DFT results

Ir2Cu [I4/mcm]
functional: SevenNet-0 (machine-learned potential)
volume of the unit cell: 170.1 Å³
number of atoms in the cell: 12

Zr8Nb [I4/mmm, #139]
functional: r2SCAN
volume of the unit cell (Z = 2): 403.9 Å³

Nb4C3N2 [C2/m]
functional: PET-OMAD-S (machine-learned potential)
volume of the unit cell (Z = 2): 208.1 Å³

Nb2Mo2GeSi7 [P4mm, #99]
functional: LAK
volume of the unit cell: 173.5 Å³
number of formula units Z: 1
volume per atom: 14.45 Å³

LiLa2AuO2Te2 [P-4m2, #115]
functional: HSE06
volume of the unit cell: 172.9 Å³
number of atoms in the cell: 8
volume per atom: 21.61 Å³

Sc6Ru3Ir2 [Immm, #71]
functional: r2SCAN
volume of the unit cell (Z = 2): 389.7 Å³

Sn3As2S6 [P-3]
functional: r2SCAN+rVV10
volume of the unit cell: 274.3 Å³
number of formula units Z: 1

Hf2MoSi2 [P4/mbm, #127]
functional: r2SCAN
volume of the unit cell (Z = 2): 165.7 Å³